{"compound": "MgCa2Te3", "space_group": "Immm, #71", "method": "r2SCAN", "conventional cell volume (12 atoms) [Å³]": 366.5, "volume per atom [Å³]": 30.54}
{"compound": "TiMnO3", "space_group": "R-3c, #167", "method": "r2SCAN+U", "volume of the conventional unit cell (hexagonal axes, Z = 6) [Å³]": 318.0}
{"compound": "PtVSe4", "space_group": "C2/m, #12", "method": "rVV10", "unit cell volume (Z = 4) [Å³]": 523.6, "volume per atom [Å³]": 21.82}
{"compound": "Co2P", "space_group": "Fm-3m", "method": "PBEsol", "unit-cell volume [Å³]": 131.8, "number of formula units Z": 4}
{"compound": "MgSc3O", "space_group": "Cmcm, #63", "method": "r2SCAN", "conventional cell volume (Z = 4) [Å³]": 368.8}
{"compound": "Cu2Ni3Ru2", "space_group": "R3m, #160", "method": "PBEsol", "cell volume (hexagonal axes) [Å³]": 246.5, "number of atoms in the cell": 21}
{"compound": "Zr16Ge16Sb5As2Te9", "space_group": "P2, #3", "method": "r2SCAN", "unit-cell volume [Å³]": 1022, "number of formula units Z": 1}
{"compound": "ceria (CeO2)", "space_group": "Fm-3m", "method": "r2SCAN", "cell volume V (12 atoms) [Å³]": 160.5}
{"compound": "ordered In0.5Ga0.5Te", "space_group": "R3m, #160", "method": "PBE+D3(BJ)", "cell volume V (hexagonal axes) [Å³]": 389.5, "number of atoms in the cell": 12}
{"compound": "LiO", "space_group": "C2/m, #12", "method": "PET-OMAD-S (machine-learned potential)", "cell volume [Å³]": 70.53, "number of atoms in the cell": 8, "volume per atom [Å³]": 8.816}
{"compound": "RhNiGe2", "space_group": "Pmn2_1, #31", "method": "r2SCAN", "cell volume V (Z = 2) [Å³]": 114.8}
{"compound": "K4BaBr6", "space_group": "Cmcm", "method": "r2SCAN+rVV10", "unit cell volume [Å³]": 1563, "number of atoms in the cell": 44}